La4Pd12Ga (Im-3m, no. 229) by r2SCAN meta-GGA → absorptive part of the interband relative permittivity at 0.5 eV 34, absorptive part of the interband relative permittivity at 0.75 eV 24, absorptive part of the interband relative permittivity at 1 eV 26, absorptive part of the interband relative permittivity at 1.25 eV 23, absorptive part of the interband relative permittivity at 1.5 eV 17, absorptive part of the interband relative permittivity at 2 eV 16
NaCaMnBr6 (P312, no. 149) by r²SCAN+U+rVV10 → average volume of sodium atoms by Bader partitioning 9.9 Å^3, average volume of calcium atoms by Bader partitioning 13.4 Å^3, average volume of manganese atoms by Bader partitioning 11.0 Å^3, average volume of bromine atoms by Bader partitioning 38.3 Å^3
Ag2Al2Se3S (C2) by r2SCAN meta-GGA (remark: signs depend on the cell's orientation) → r43 (electronic contribution) -0.79 pm/V, r12 (electronic contribution) 0.74 pm/V, r61 (electronic contribution) 0.71 pm/V, r32 (electronic contribution) -0.81 pm/V, r63 (electronic contribution) -0.71 pm/V, r52 (electronic contribution) -0.71 pm/V
C3H6MoN2O6 (P21/m), at 4.5 GPa by G0W0+BSE → lowest direct exciton binding energy 2.043 eV, E_opt (first bright exciton) 2.910 eV, index of refraction n at a wavelength of 589 nm accounting for electron-hole attraction 1.849
RhSeF (P3m1, no. 156) by r²SCAN+rVV10 → rms displacement of Rh along c at 298 K 0.103 Å, rms thermal displacement of Rh atoms normal to the c axis at 298 K 0.073 Å, rms displacement of Se along c at 298 K 0.104 Å, rms thermal displacement of Se atoms normal to the c axis at 298 K 0.077 Å, rms displacement of F along c at 298 K 0.112 Å, rms thermal displacement of F atoms normal to the c axis at 298 K 0.113 Å
SrMnCoP2 (I-4m2, no. 119) by r2SCAN meta-GGA → Co–P nearest-neighbor distance 2.30 Å, Mn–P nearest-neighbor distance 2.30 Å, Sr–P nearest-neighbor distance 3.23 Å
As2Se3 (arsenic(III) selenide) (Ia-3, no. 206) by r²SCAN+rVV10 → theoretical VBM–CBM gap 1.4 eV; vs lab value: As2Se3 (amorphous): optical gap = 1.76 eV (298 K, Tauc gap)
Cu3SnO5 (P212121) by r²SCAN+U → cell volume per atom 11 A^3/atom